Calculated properties

Compound	Space group	System	Functional	Longitudinal speed of sound in a polycrystal [km/s]	Transverse speed of sound in a polycrystal [km/s]	Elastic Debye temperature [K]	experiment
LiHgP	F-43m, no. 216	-	DFT (PBEsol)	3.893	2.229	278.4	-
NbCu2Al	Fm-3m, no. 225	-	PET-OMAD-S (machine-learned potential)	4.989	1.964	276.4	-
KCl (potassium chloride)	-	-	PET-OMAD-S (machine-learned potential)	3.900	2.194	232.9	longitudinal speed of sound 3.915 km/s (NaCl structure, polycrystal, derived from elastic constants and density, VRH average), transverse speed of sound 2.182 km/s (rock salt, 298 K, Hill average from single-crystal elastic constants, ultrasonic pulse), Debye temperature 235 K (limit as T approaches 0 K)
perovskite cesium cadmium fluoride	-	-	PET-OMAD-S (machine-learned potential)	4.122	2.137	272.8	longitudinal speed of sound 4.226 km/s (perovskite (cubic), 298 K, Hill average from single-crystal constants, ultrasonic pulse), Debye temperature 284.2 K (perovskite (cubic), 298 K, from elastic constants, from room-temperature elastic constants, Hill average)
NaCl-type calcium selenide	-	uniaxial [001] strain of +1%	DFT (PBEsol)	4.985	2.974	333.6	-
rock salt barium monoxide	Fm-3m, no. 225	P = 6 GPa	PET-OMAD-S (machine-learned potential)	4.848	2.516	311.7	BaO (rock salt, Fm-3m) at ambient pressure: longitudinal speed of sound 4.489 km/s (280 K, adiabatic, Hill average of single-crystal constants, ultrasonic pulse), transverse speed of sound 2.473 km/s (280 K, adiabatic, Hill average of single-crystal constants, ultrasonic pulse), Debye temperature 290.9 K (298 K, from elastic constants, Hill average of single-crystal elastic constants, ultrasonic pulse)
AlBP2	P3m1, no. 156	uniaxial [1-100] strain of +3%	DFT (PBEsol)	8.647	5.180	676.1	-
antifluorite rubidium sulphide	-	uniaxial [001] strain of +0.75%	DFT (PBEsol)	3.096	1.637	163.0	-
B2NP	P-4m2	-1% biaxial strain in the (001) plane	DFT (PBEsol)	12.82	8.145	1312	-
FeSe2 (iron diselenide)	Pa-3, no. 205	-	DFT (PBEsol)	6.207	3.829	505.8	FeSe2 (Pnnm): Debye temperature 366 K (calorimetric, near 0 K, from T^3 law)
GeC	R-3m	+1.2% uniaxial strain along [0001]	DFT (PBEsol)	7.621	4.808	681.2	-
rock salt barium telluride	-	-	DFT (PBEsol)	3.260	1.839	175.5	-